DFT results

chalcopyrite AgGaSe2 (space group I-42d) (at p = 1.5 GPa) was studied in HSE06, where its lowest optical phonon frequency at Γ (imaginary shown as negative) equals 26.22 cm^-1.

Within PET-MAD-S 1.6 (machine-learned potential), Cd2Hg2S3Se (space group Pmm2) is found to have a bulk modulus of 54 GPa.